{"formula": "B2RuTb", "sg": "Pnma", "xc": "r2SCAN", "hull distance [meV atom⁻¹]": 3, "density of states at the Fermi energy [per eV per atom]": 0.65, "band value of the electronic specific heat coefficient [mJ/(mol K²)]": 6.12, "density [g/cm³]": 9.37}
{"formula": "Ta2NbN3", "sg": "Ima2", "xc": "PBEsol+DMFT", "Sommerfeld constant [mJ/(mol K²)]": 1.344}
{"formula": "BNi7", "sg": "C2/m", "xc": "PET-OMat, harmonic, at constant volume, on a structure that the potential relaxed and DFT didn't", "harmonic vibrational heat capacity at T = 298 K using a machine-learning force field (MLFF) [J/(mol K)]": 176.0}
{"formula": "AlAt5Ba5", "sg": "C2/m", "xc": "r²SCAN+rVV10", "hull distance [meV atom⁻¹]": 26, "density of states at the Fermi energy [per eV per atom]": 0.18, "band value of the electronic specific heat coefficient [mJ/(mol K²)]": 4.8, "density [g/cm³]": 5.30, "formation energy per atom including spin-orbit coupling [eV atom⁻¹]": -1.185}
{"formula": "Mg3Rh2Cd3", "sg": "P-62m", "xc": "r2SCAN", "hull distance [meV atom⁻¹]": 22, "cohesive energy Ec [eV atom⁻¹]": 2.70, "density of states at the Fermi energy [per eV per atom]": 0.39, "band value of the electronic specific heat coefficient [mJ/(mol K²)]": 7.28, "density [g/cm³]": 7.05}
{"formula": "Ca4Ag3", "sg": "R-3m", "xc": "r2SCAN", "hull distance [meV atom⁻¹]": 64, "cohesive energy Ec [eV atom⁻¹]": 2.63, "density of states at the Fermi energy [per eV per atom]": 0.91, "band value of the electronic specific heat coefficient [mJ/(mol K²)]": 14.98, "density [g/cm³]": 4.05}
{"formula": "amorphous Nb71La29 oxide", "xc": "r²SCAN+rVV10", "remark": "a learned potential made the glass", "phonon entropy at room temperature [k_B per atom]": 2.53, "E_ZPE [meV atom⁻¹]": 67.6}
{"formula": "CrPt9V2", "sg": "P4/mmm", "xc": "r2SCAN", "hull distance [meV atom⁻¹]": 0.0, "cohesive energy Ec [eV atom⁻¹]": 5.80, "density of states at the Fermi energy [per eV per atom]": 0.89, "band value of the electronic specific heat coefficient [mJ/(mol K²)]": 25.3, "density [g/cm³]": 17.87, "formation energy per atom including spin-orbit coupling [eV atom⁻¹]": -0.459}
{"formula": "WMo2O8", "sg": "P-3m1", "xc": "r²SCAN+rVV10", "hull distance [meV atom⁻¹]": 135, "cohesive energy Ec [eV atom⁻¹]": 6.00, "density of states at the Fermi energy [per eV per atom]": 0.24, "band value of the electronic specific heat coefficient [mJ/(mol K²)]": 6.2, "density [g/cm³]": 5.05, "formation energy per atom including spin-orbit coupling [eV atom⁻¹]": -2.066}
{"formula": "CoMn", "sg": "P4/mmm", "xc": "PBEsol+DMFT", "Sommerfeld constant [mJ/(mol K²)]": 18.150}
{"formula": "SiSnY", "sg": "Cmcm", "case": "element: Sn", "xc": "r²SCAN, harmonic, at constant volume", "harmonic heat capacity CV at 298 K (r2SCAN) [J/(mol K)]": 70.2}
{"formula": "Pd8SnBi2", "sg": "C2/m", "xc": "r2SCAN", "hull distance [meV atom⁻¹]": 30, "cohesive energy Ec [eV atom⁻¹]": 4.01, "density of states at the Fermi energy [per eV per atom]": 0.40, "band value of the electronic specific heat coefficient [mJ/(mol K²)]": 10.4, "density [g/cm³]": 12.04, "formation energy per atom including spin-orbit coupling [eV atom⁻¹]": -0.278}
{"formula": "Hf8MoPt2", "sg": "C2/m", "xc": "r2SCAN", "hull distance [meV atom⁻¹]": 81, "cohesive energy Ec [eV atom⁻¹]": 6.58, "density of states at the Fermi energy [per eV per atom]": 0.57, "band value of the electronic specific heat coefficient [mJ/(mol K²)]": 14.6, "density [g/cm³]": 14.03, "formation energy per atom including spin-orbit coupling [eV atom⁻¹]": -0.413}
{"formula": "InRh2Si2", "sg": "I4/mmm", "xc": "r2SCAN", "hull distance [meV atom⁻¹]": 57, "cohesive energy Ec [eV atom⁻¹]": 5.14, "density of states at the Fermi energy [per eV per atom]": 0.26, "band value of the electronic specific heat coefficient [mJ/(mol K²)]": 3.00, "density [g/cm³]": 7.99}
{"formula": "AuRhTaZn", "sg": "P4mm", "xc": "r2SCAN", "hull distance [meV atom⁻¹]": 61, "cohesive energy Ec [eV atom⁻¹]": 4.93, "density of states at the Fermi energy [per eV per atom]": 0.41, "band value of the electronic specific heat coefficient [mJ/(mol K²)]": 3.84, "density [g/cm³]": 14.69, "formation energy per atom including spin-orbit coupling [eV atom⁻¹]": -0.372}
{"formula": "AgCu4Ho", "sg": "F-43m", "xc": "r2SCAN", "hull distance [meV atom⁻¹]": 0.0, "density of states at the Fermi energy [per eV per atom]": 0.56, "band value of the electronic specific heat coefficient [mJ/(mol K²)]": 7.92, "density [g/cm³]": 9.97}